Calculated properties

| Compound | Space group | Functional | Energy above hull [meV/atom] | Cohesive energy [eV/atom] | States at Fermi level [per eV per atom] | Unenhanced Sommerfeld coefficient [mJ/(mol K²)] | Density [g/cm³] |
|---|---|---|---|---|---|---|---|
| orthorhombic Sc2Co3Cu4 | #69 | r2SCAN meta-GGA | 0.0 | 4.43 | 0.47 | 9.90 | 7.24 |
| rhombohedral CsCuRu2O8 | #148 | r2SCAN meta-GGA | 57 | 4.33 | 0.25 | 7.2 | 4.31 |